MoRuGe (space group P6̄m2, No. 187), (112̄0) surface, 10.5 Å thick film
functional: r²SCAN
density of electronic states g(E) within roughly 0.2 eV on either side of the Fermi level: 0.686 states/eV per atom

CsMo₂O₂(PO₄)(P₂O₇) (space group P2/c, No. 13)
functional: r2SCAN+U
electron band mass: 24.00 m0